Simulation summary

According to r2SCAN, GdCuAs₂ (space group P4/nmm, #129) has a Gd 5d orbital occupancy per atom of 2.2, a Gd 4f orbital occupancy per atom of 7.1, an occupied Gd 4f band center relative to the Fermi level of -5.17 eV, a Cu 3d orbital occupancy per atom of 9.7, an occupied Cu 3d band center relative to the Fermi level of -3.00 eV and an As 4s orbital occupancy per atom of 1.6.